Computed values

| Crystal | Space group | Theory | Result |
|---|---|---|---|
| tetragonal yttrium titanium oxysulfide | I4/mmm | DFT-r2SCAN | unit cell volume (22 atoms) 326.5 Å³ |
| PdTe2 | P-3m1 | BEEF-vdW | unit cell volume (3 atoms) 78.51 Å³; volume per atom 26.17 Å³ |
| monoclinic Lu4In2O9 | C2/m | DFT-HSE06 | unit cell volume 383.1 Å³; number of formula units Z 2 |
| CsCl-type RhIn | Pm-3m | AM05 | unit cell volume (2 atoms) 32.22 Å³; volume per atom 16.11 Å³ |